Calculated properties

Within PET-MAD-S 1.6 (machine-learned potential), Ga2ZnPt3Zr3 (Amm2) is found to have a Debye temperature Θ_D from the average sound velocity of 293.6 K.
VRuCo2 (P4/mmm) was studied in PBEsol, where its Debye temperature Θ_D from the average sound velocity equals 583.0 K.
Within PBEsol, Ga5Ni2Ba (Immm) is found to have a Debye temperature Θ_D from the average sound velocity of 331.5 K.
Within PBEsol, ordered Ba0.75Ca0.25Te (P4/mmm) is found to have a Debye temperature Θ_D from the average sound velocity of 186.8 K.
Within HSE06, NbWSi (Pnma) is found to have a Debye temperature Θ_D from the average sound velocity of 433.0 K.
RbCu3SSe (P3m1) was studied in HSE06, where its Debye temperature Θ_D from the average sound velocity equals 155.0 K.
Al3N2P (P3m1) was studied in rev-vdW-DF2, where its Debye temperature Θ_D from the average sound velocity equals 666.0 K.
Within PBEsol, Al2PtSr (R-3m) is found to have a Debye temperature Θ_D from the average sound velocity of 285.8 K.
Within PBEsol, YNbO4 (I41/amd) is found to have a Debye temperature Θ_D from the average sound velocity of 413.4 K.
Y4Si3GeO14 (P2_1) was studied in HSE06, where its Debye temperature Θ_D from the average sound velocity equals 562.3 K.
Within PBEsol, LaSi2TaO8 (I-4) is found to have a Debye temperature Θ_D from the average sound velocity of 485.3 K.
Within PBEsol, AlCa2Ba (Cmcm) is found to have a Debye temperature Θ_D from the average sound velocity of 190.3 K.
Within PBEsol, ZnCdMg2Se4 (P-42m) is found to have a Debye temperature Θ_D from the average sound velocity of 226.1 K.
BiCa2Br (R-3m) was studied in optB88-vdW, where its Debye temperature Θ_D from the average sound velocity equals 184.9 K.
Ru3As7P5 (P1) was studied in CAM-B3LYP, where its Debye temperature Θ_D from the average sound velocity equals 512.7 K.
Within PET-OMat-S (machine-learned potential), Cu2GeSeTe2 (Cmc2_1) is found to have a Debye temperature Θ_D from the average sound velocity of 198.0 K.
Within PET-OMAD-S (machine-learned potential), SnInAu2 (P-6m2) (1 + 1 superlattice) is found to have a Debye temperature Θ_D from the average sound velocity of 164.4 K.
Within SG4, magnesium germanium nitride (I-42d) is found to have a Debye temperature Θ_D from the average sound velocity of 611.9 K.
Within r2SCAN, ScMgNO (Pbcm) is found to have a Debye temperature Θ_D from the average sound velocity of 662.9 K.
Within PBEsol, MoWCr10 (P-1) is found to have a Debye temperature Θ_D from the average sound velocity of 530.5 K.
Within MACE-MPA-0 (machine-learned potential), SrAg3 (Pmmn) is found to have a Debye temperature Θ_D from the average sound velocity of 167.6 K.
Within PBEsol, Ga2B4As3Sb3 (P3m1) is found to have a Debye temperature Θ_D from the average sound velocity of 425.0 K.
Within PBEsol, Cu2NiSr (R3m) is found to have a Debye temperature Θ_D from the average sound velocity of 283.2 K.
Within PBEsol, ordered Mg0.2Cd0.8S (I-4m2) is found to have a Debye temperature Θ_D from the average sound velocity of 233.4 K.